RaMn₂O(PO₄)₂ in C2, #5 / r2SCAN+U / Curie temperature 18 K / mean field temperature 135 K / Curie Weiss temperature 135 K / magnon bandwidth 34 meV
ScHfSb in P4/nmm / r2SCAN meta-GGA / density of states within about 0.4 eV of the Fermi level 0.746 states/eV per atom
CaMgAg₂Ga₂ in P3̄m1, #164 / r2SCAN meta-GGA / plasma frequency 5.80 eV / rms Fermi velocity 8.50 ×10⁵ m/s / resistivity times mean free path 13.1 ×10⁻¹⁶ Ω m² / lowest plasma frequency 3.76 eV / highest plasma frequency 6.58 eV / resistivity times mean free path along best axis 10.5 ×10⁻¹⁶ Ω m²
Y₃C₅ in P4/mmm, #123 / r2SCAN meta-GGA / width of hyperbolic range 0.07 eV / mean interband ε2 from 800 to 2500 nm 13
c-ZrO₂ / r2SCAN shifted to the HSE06 gap / onset of direct absorption at 10 per μm 5.57 eV / direct absorption at 589 nm 0.00 per μm / efficiency of an ideal solar cell 0.5 μm thick by direct absorption 0.0 %
non-crystalline Fe₈₇P₁₃ / r2SCAN meta-GGA (remark: a learned potential made the glass) / density 7.27 g/cm³
Y₃RhIr₂Zn₂Sn in Amm2, #38 / r2SCAN meta-GGA / field gradient Vzz (Sn) 2.15 ×10²¹ V/m²
SmMoO4Cl in C2/m, (001) surface / r2SCAN meta-GGA (remark: 4f levels left out) / surface ionization energy 8.58 eV
alpha-quartz SiO₂ in P3₂21, #154, substitutional platinum impurity at the silicon site (PtSi), Δμ at the growth limit of lowest defect ΔHf / r2SCAN with HSE06 band edges / formation energy with Fermi level in mid gap 4.43 eV
TaNi₇As₂ in I4/mmm, #139 / r2SCAN meta-GGA / interband ε2 (3 eV) 13 / interband ε2 (5 eV) 6.4
TlPbCuAs₂S₅ in P1̄, #2 / r2SCAN meta-GGA / energy above hull 14 meV/atom / cohesive energy 3.29 eV/atom / density 5.40 g/cm³ / formation energy with spin-orbit coupling -0.324 eV/atom [measured: density = 5.71 g/cm³ (wallisite, calculated from X-ray cell)]
CaLiSeF in P4/nmm, on the lattice of SrLiSeF / DD-PBE0 / calculated band gap 4.41 eV